First-principles data

formula	symmetry	method	remark	result
Ga<sub>2</sub>SiS	P-3m1	r2SCAN+rVV10	-	net magnetic moment per f.u. 0.00 Bohr magnetons
Li<sub>2</sub>SrSiS<sub>4</sub>	I-42m	r2SCANh	-	total spin moment 0.00 μB per formula unit
2H-LiTaS<sub>2</sub>	-	DFT-r2SCAN	-	magnetic moment 0.00 μB per formula unit
gallia (Ga<sub>2</sub>O<sub>3</sub>)	C2/m	r2SCAN+rVV10	-	total magnetic moment 0.00 μB/formula unit
gold(III) phosphate (AuPO<sub>4</sub>)	C2/c	DFT-r2SCAN	-	magnetic moment 0.00 μB per formula unit
perovskite cerium scandate	-	r2SCAN+U	-	magnetic moment 0.00 μB/formula unit
Co3NaF7	C2/c	PBE+U	another spin order may be lower	total magnetic moment 9.00 μB per formula unit
Ca<sub>2</sub>TeI<sub>2</sub>	R-3m	r2SCAN+rVV10	-	net magnetic moment 0.00 μB per formula unit